Calculated properties

crystal  space group  method  result
Mg3ZnSeTe3  R3m  AM05  unit-cell volume (hexagonal axes, 24 atoms) 734.7 Å³
TiSiRu2  P4/mmm  PBE  unit-cell volume (4 atoms) 54.05 Å³
In2SbP  I-42d  HSE06+D3  unit-cell volume 459.0 Å³; number of atoms in the cell 16; volume per atom 28.69 Å³
PbZrN2  P3m1  PBE+D3(BJ)  unit-cell volume 78.24 Å³; number of atoms in the cell 4
SrZn2Ga2  P4/nmm  MACE-MPA-0 (machine-learned potential)  unit-cell volume (Z = 2) 209.4 Å³
BiIBr2  C2/m  r2SCAN+D3  unit-cell volume 613.8 Å³; number of formula units Z 4
NaTe  P6_3/mmc  PBEsol  unit-cell volume (8 atoms) 249.1 Å³; volume per atom 31.14 Å³
La2RhGa3  Cm  r2SCAN  unit-cell volume (12 atoms) 269.5 Å³